DFT results

At the r2SCAN+rVV10 level, SnTeSe4 (P2/m, No. 10) shows a threshold photon energy ħω_ib for interband absorption of 0.84 eV, a solar absorptance αs (opaque) of 56 %, a visible light transmittance of a 10 nm film of 27 %, a hyperbolic spectral bandwidth Δ(ħω) of 0.00 eV and an interband ε2 averaged over 800–2500 nm of 4.3.